{"compound": "chalcopyrite-type ZnSiP2", "method": "r2SCAN, quasi-harmonic to first order, at constant pressure, with the electrons' part, if any", "constant-pressure heat capacity C_p at 300 K computed with the r2SCAN functional [J/(mol K)]": 83.6}
{"compound": "PdSn", "method": "r2SCAN meta-GGA", "relative volume of formation [%]": -8.48, "heat of formation (ΔH_form) [kJ/mol]": -110.94, "signed distance to the convex hull of competing phases (negative if stable) [kJ/mol]": -14.68}